Computed values

## film of cubic Xe(111) on orthorhombic La3TaO7(110)
r2SCAN+rVV10 with HSE06 band edges results
valence band discontinuity ΔEv (positive if higher in the film): -2.58 eV
conduction band discontinuity ΔEc (positive if higher in the film): -0.543 eV